{"formula": "triclinic Li3GeAs3Te7", "sg": "P1, No. 1", "xc": "r2SCAN", "total magnetic moment [μB per formula unit]": 0.00}